Computed values

| formula | space group | method | energy separation to the next valence band of the same spin [eV] |
|---|---|---|---|
| CsGdZnTe2Se | Cmcm | r2SCAN+rVV10 | 0.00 |